Calculated properties

[r2SCAN with HSE06 band edges] Ti3HfO8 (P-1), native oxygen interstitial (O(i)): (+2/+1) charge transition level above the VBM = 0.63 eV, (+2/+1) charge transition level below the CBM = 3.43 eV, (+1/0) charge transition level above the VBM = 1.24 eV, (+1/0) charge transition level below the CBM = 2.82 eV, (0/−2) charge transition level above the VBM = 2.11 eV, (0/−2) charge transition level below the CBM = 1.95 eV
[DFT-PBEsol] MnB4 (Immm), -1.2% biaxial strain in the (100) plane: electronic density of states near the Fermi level (within about 0.2 eV) = 0.157 states/eV per atom, degree of spin polarisation around EF = -18.78 %, maximum spin magnetic moment on a single atom = 0.510 μ_B, ΔE vs. the undeformed cell = 5.204 meV per atom, mean in-plane normal stress in the tension-positive convention = -9.770 GPa
[DFT-HSE06] CoMnV6 (Cmmm), at 2.5 GPa: calculated bandgap energy = 0.00 eV
[DFT-r2SCAN] AuFeY2C (P4/mmm): electronic density of states at the Fermi level N(EF) = 0.36 per eV per atom